Formula	Symmetry	System	Functional	Remark	Defect formation energy E_form of a closely spaced antisite pair [eV]
marcasite-type RuAs2	Pnnm	As–Ru antisite pair, charge: 0	r²SCAN	-	5.71
Na2Zn2O3	P43212	Na–Zn antisite pair, charge: 0	r²SCAN	-	1.06
CaFe3Ti4O12	Im-3	Fe–Ti antisite pair, charge: 0	r2SCAN+U	-	0.96
MgS2O7	P-1	O and S on each other's sites, charge: 0	r²SCAN	ends as another defect, in which an exchanged atom lies far from the site that it was given	9.00
α2-Ti3Al	-	Al–Ti antisite pair, charge: 0	r²SCAN	-	0.96
Gd4Zr3O12	P-1	Gd and Zr on each other's sites, charge: 0	r²SCAN	-	0.38
BaIr2Si2	P21/c	Ir–Si antisite pair, charge: 0	r²SCAN	-	3.59
Ta2NiSe7	C2/m	Ni–Ta antisite pair, charge: 0	r2SCAN+rVV10	-	1.44
grossite (CaAl4O7)	-	Al–Ca antisite pair, charge: 0	r²SCAN	-	3.60
Be5Te3Se2	I-4m2	Be–Te antisite pair, charge: 0	r²SCAN	-	9.66
ZrB12	Fm-3m	B–Zr antisite pair, charge: 0	r²SCAN	ends as another defect, in which an exchanged atom lies far from the site that it was given	6.73